Computed values

NaTaN$_{2}$ [I$\bar{4}$2d] | vdW-DF-C09 | unit cell volume: 248.6 Å³ | number of atoms in the cell: 16 | volume per atom: 15.54 Å³
ordered CdSe$_{0.5}$Te$_{0.5}$ [R$\bar{3}$m] | GGA-PBEsol | unit cell volume (hexagonal axes, 12 atoms): 297.8 Å³